| Crystal | Space group | System | Functional | Remark | Result | experimental value |
|---|---|---|---|---|---|---|
| monoclinic Cu₂GeSe₃(010) deposited on orthorhombic GeSe(001) | - | - | r2SCAN+rVV10 | - | separation work 0.46 J m⁻²; closest atomic contact across the interface 2.45 Å; interfacial dipole 0.68 eV | - |
| BaIrIn₂ intermetallic | No. 63 | - | PBEsol+SOC | - | Tc with μ* = 0.10 0.57 K; Tc with μ* = 0.16 0.10 K | - |
| CuAu-ordered Al₀.₅Ga₀.₅N | - | - | r²SCAN | - | cell volume per atom 10.9 Å3/atom | - |
| tetragonal SiS₂ | No. 122 | S interstitial (Sᵢ), under the most favorable growth conditions for the defect | r2SCAN with HSE06 band edges | - | defect formation energy at mid-gap 1.36 eV | - |
| Zr6IrPt | I4/mmm | - | r²SCAN | - | interband contribution to ε2 at 0.5 eV 86; interband contribution to ε2 at 0.75 eV 69; interband contribution to ε2 at 1 eV 43; interband contribution to ε2 at 1.25 eV 39; interband contribution to ε2 at 1.5 eV 37; interband contribution to ε2 at 2 eV 24 | - |
| La₃B₂N₄ | No. 71 | - | r²SCAN | - | vibrational free energy at 50 K 75 meV per atom; vibrational free energy at 100 K 73 meV per atom; vibrational free energy at 200 K 63 meV per atom; vibrational free energy at 298 K 46 meV per atom; vibrational free energy at 600 K -40 meV per atom; vibrational free energy at 1000 K -209 meV per atom | - |
| C₁₀H₁₄N₄NiO₁₀ | No. 2 | - | r2SCAN+rVV10 | - | net magnetic moment μ 0.05 μ_B/atom | - |
| ScAuAl2 | P4/mmm | - | r²SCAN | - | average Bader charge of Sc 1.44 e; average Bader charge of Au -2.09 e; average Bader charge of Al 0.32 e | - |
| Mg4ScSe5 | I4/mmm | - | GGA-PBEsol | - | wavenumber of the lowest-lying optical phonon at the Brillouin zone centre (negative if imaginary) 53.50 cm^-1 | - |
| Sr3Cu2Sn4 | C2/m | - | r²SCAN | - | CIE L* 73; a* value -2; CIELAB b* 5; C*ab 6 | - |
| GaSi3C3N | Pm | neutral C vacancy (site 3 of 3), 32-atom cell | PBE0-1/3 | - | calculated HOMO-LUMO energy gap ΔEHL 2.679 eV | - |
| Fm-3m TiN(100) on P4/nmm Bi2OS2(001) | - | - | r2SCAN+rVV10 | this method failed a lab check: work of separation | separation work 0.747 J m⁻² | - |
| GaAl₇N₇As | No. 6 | neutral Al interstitial (Alᵢ), 32-atom supercell, referenced to the pure elements | r²SCAN | - | formation energy E_f 5.63 eV | - |
| α-quartz SiO2 | P3221 | Zr on Si's site | HSE | shallow levels aren't counted | maximum stable charge 0 e; q_min (most negative stable charge) -1 e | - |
| Tm₂O₂(CN₂) | No. 164 | mobile electrons | r2SCAN+SOC | - | (PF/τ)_max (300 K) 3.7 ×10¹⁰ W/(m K² s); (PF/τ)_max (600 K) 12 ×10¹⁰ W/(m K² s); (PF/τ)_max (900 K) 24 ×10¹⁰ W/(m K² s) | - |
| Ti3TaN | Pm-3m | - | r²SCAN | - | NN Ti–N separation 2.08 Å; NN Ti–Ta separation 2.94 Å | - |
| cubic Ca₃BiN(110) deposited on cubic BaSnO₃(110) | - | - | r2SCAN+rVV10 | - | separation work 1.20 J m⁻²; closest atomic contact across the interface 2.30 Å; interfacial dipole -2.06 eV | - |
| manganese chromium vanadium oxide (MnCr₂VO₆) | No. 1 | - | r2SCAN+U | - | mean atoms-in-molecules (AIM) basin volume for Mn 9.3 Å³; mean atoms-in-molecules (AIM) basin volume for Cr 7.7 Å³; mean atoms-in-molecules (AIM) basin volume for V 7.1 Å³; mean atoms-in-molecules (AIM) basin volume for O 11.5 Å³ | - |
| CuPt-ordered GaAlAs2 | R3m | - | HSE06+SOC | - | σaa/τ at zero doping and T = 900 K 0.00022 ×10¹⁸ per Ω m s; ratio of c-axis electrical conductivity to relaxation time at 900 K without doping 0.00015 ×10¹⁸ per Ω m s | - |
| cesium silver gold selenide (Cs₂AgAuSe₂) | No. 187 | - | LDA+SOC | - | Debye temperature derived from elastic moduli 173.5 K | - |
| thallium strontium cerium selenide (Tl₃Sr₂CeSe₆) | No. 12 | - | r2SCAN+rVV10 | - | bandgap calculated with spin–orbit coupling (SOC) 0.00 eV | - |
| palladium platinum silicide (Pd₃PtSi₄) | No. 6 | - | r²SCAN | - | NN Pd–Si separation 2.41 Å; NN Pt–Si separation 2.42 Å | - |
| ordered Cd₀.₅Zn₀.₅Te | No. 115 | Cd interstitial (Cdᵢ) | r2SCAN+rVV10 with HSE06 band edges | further charges may be stable | 0–0 transition energy for hole capture starting from charge state +1 1.11 eV; relaxation energy for hole capture in charge state +1 0.31 eV; average phonon energy for hole capture in charge state +1 17 meV; lower limit of the Huang-Rhys parameter for hole capture at q = +1 18.5; classical NMP hole-capture barrier (initial charge state +1) 0.52 eV; luminescence band maximum for radiative capture of a hole by the defect with charge +1 0.80 eV | - |
| trigonal ZrSe₂(0001) on trigonal HfSe₂(0001) | - | - | r2SCAN+rVV10 with HSE06 band edges | - | valence-band offset (ZrSe₂ minus HfSe₂) 0.00211 eV; conduction-band offset (ZrSe₂ minus HfSe₂) -0.151 eV | - |
| rubidium lithium cadmium selenide (RbLiCdSe₂) | No. 119 | - | LDA | - | bulk modulus 28 GPa | - |
| SrLiSF | No. 129 | - | BEEF-vdW | - | wavenumber of the lowest-lying optical phonon at the Brillouin zone centre (negative if imaginary) 93.96 cm^-1 | - |
| palladium tin arsenide (Pd₁₂Sn₃As) | No. 123 | - | r²SCAN | - | EFG Vzz (As) 1.16 ×10²¹ V/m²; asymmetry parameter of the electric field gradient at As 0.00; As quadrupolar coupling magnitude 8.74 MHz; highest-frequency As NQR line 4.37 MHz | - |
| VReSe₂Te₂ | No. 187 | - | rev-vdW-DF2 | - | cell volume per atom 22.8 Å3/atom | - |
| GeTe₂ | No. 43 | - | HSE | - | calculated energy band gap 1.37 eV | GeTe2 (phase not stated): optical gap 0.84 eV (film, annealed at 60 °C, partly crystallised, Tauc plot) |
| zirconium oxide (Zr₃O₂) | - | (10-11)-oriented film, ca. 12 Å thick, outermost zirconium exchanged for hafnium | GGA-PBEsol | - | E_vac − EF 3.09 eV | - |
| scandium tantalum carbide (ScTa₃C₄) | No. 166 | (01-18)-oriented surface | GGA-PBEsol | - | E_vac − EF 3.70 eV | - |
| Sc₂OsZn intermetallic | No. 123 | - | r2SCAN+rVV10 | - | bulk modulus 115 GPa | - |